{"formula": "orthorhombic Er1 Zn2", "sg": "#74", "xc": "r²SCAN", "superconducting temperature at other mu star without 4f moments (0.10) [K]": 0.72, "superconducting temperature at other mu star without 4f moments (0.16) [K]": 0.13}